{"compound": "Ti3Si", "space_group": "Pm-3n, no. 223", "system": "double counting: fixed, bands: pbesol, kelvin: 600", "method": "PBEsol+DMFT at 600 K with a fixed double counting", "relative DMFT spectral weight of the magnetic ions at the poorer gap edge (taken as 0 for no gap or a gap set by a wide band) [%]": 0.00, "electronic heat capacity coefficient by DMFT [mJ/(mol K²)]": 17.6}
{"compound": "Ti2NiSi2", "space_group": "C2/m", "method": "r2SCAN, harmonic", "phonon entropy at 298 K calculated with r2SCAN [J/(mol K)]": 114.0, "highest Γ-point phonon frequency without LO-TO splitting (r2SCAN) [1/cm]": 465, "phonon ω_min (r2SCAN, negative if imaginary, else 0) [1/cm]": 0, "min ω_opt(Γ) (r2SCAN, < 0 if imaginary) [1/cm]": 116, "mode-averaged phonon frequency ω_avg from the r2SCAN meta-GGA [1/cm]": 268, "DFT-r2SCAN zero point energy [meV atom⁻¹]": 49.8}
{"compound": "SrRhSn2", "space_group": "Cmcm, no. 63", "method": "r2SCAN meta-GGA", "convex hull distance ΔE_hull [meV atom⁻¹]": 0.0, "cohesive energy Ec [eV atom⁻¹]": 4.12, "density of states at the Fermi level [per eV per atom]": 0.43, "unrenormalised electronic heat capacity coefficient [mJ/(mol K²)]": 4.08, "mass density [g/cm3]": 7.26, "ΔEf with SOC [eV atom⁻¹]": -0.683}
{"compound": "Ti4IrS8", "space_group": "C2/m, no. 12", "method": "r2SCAN meta-GGA", "convex hull distance ΔE_hull [meV atom⁻¹]": 8, "cohesive energy Ec [eV atom⁻¹]": 5.19, "density of states at the Fermi level [per eV per atom]": 0.48, "unrenormalised electronic heat capacity coefficient [mJ/(mol K²)]": 14.6, "mass density [g/cm3]": 4.64, "ΔEf with SOC [eV atom⁻¹]": -1.381}
{"compound": "ScInO3", "space_group": "P63cm, no. 185", "method": "a learned potential, harmonic, on a structure that the potential relaxed and DFT didn't", "first phononic band gap edge ratio from a machine-learned interatomic potential (upper/lower, 1 when there is no gap)": 1.05, "ZPE (MLIP) [meV atom⁻¹]": 65.5, "vibrational entropy at 298 K from a machine-learning potential [J/(mol K)]": 95.0}
{"compound": "MgZr2Al3", "space_group": "R-3m", "method": "r2SCAN meta-GGA", "convex hull distance ΔE_hull [meV atom⁻¹]": 60, "cohesive energy Ec [eV atom⁻¹]": 4.40, "density of states at the Fermi level [per eV per atom]": 0.46, "unrenormalised electronic heat capacity coefficient [mJ/(mol K²)]": 6.48, "mass density [g/cm3]": 4.30}
{"compound": "L12 DyAl3", "method": "r2SCAN meta-GGA", "convex hull distance ΔE_hull [meV atom⁻¹]": 16, "density of states at the Fermi level [per eV per atom]": 0.27, "unrenormalised electronic heat capacity coefficient [mJ/(mol K²)]": 2.52, "mass density [g/cm3]": 5.33, "experimental value": "DyAl3 (phase not stated): density 5.267 g/cm³ (X-ray density)"}
{"compound": "Hf0.58Sr0.31Ta0.11O1.745 glass", "method": "r2SCAN+rVV10", "remark": "a learned potential made the glass", "phonon entropy Sph (T = 300 K) [k_B per atom]": 2.68, "ZPVE [meV atom⁻¹]": 63.0}
{"compound": "Ti2V3Si4(100) slab", "space_group": "P21/c, no. 14", "system": "12.1 Å slab", "method": "PBEsol+DMFT", "linear specific heat coefficient γ [mJ/(mol K²)]": 15.993}
{"compound": "BaNbB4", "space_group": "P6/mmm, no. 191", "method": "PBEsol+DMFT", "linear specific heat coefficient γ [mJ/(mol K²)]": 4.506}
{"compound": "Ti4CoIr", "space_group": "P4/mmm, no. 123", "method": "r2SCAN meta-GGA", "convex hull distance ΔE_hull [meV atom⁻¹]": 35, "cohesive energy Ec [eV atom⁻¹]": 5.61, "density of states at the Fermi level [per eV per atom]": 0.56, "unrenormalised electronic heat capacity coefficient [mJ/(mol K²)]": 7.92, "mass density [g/cm3]": 8.25, "ΔEf with SOC [eV atom⁻¹]": -0.509}
{"compound": "V3CrPt4", "space_group": "I4/mmm, no. 139", "method": "PBEsol+DMFT", "linear specific heat coefficient γ [mJ/(mol K²)]": 27.680}